## Mg₂ZnMoO₆ [R3, No. 146]
r²SCAN results
highest thickness-shear piezoelectric coupling K²: 15.2 %
maximum e_31,f: 1.36 C/m2
energy harvesting figure of merit in the optimum orientation: 11.5 GPa

## 3C-carborundum [F4̄3m, No. 216]
r²SCAN results
highest thickness-shear piezoelectric coupling K²: 0.0 %
maximum e_31,f: 0.09 C/m2
energy harvesting figure of merit in the optimum orientation: 0.1 GPa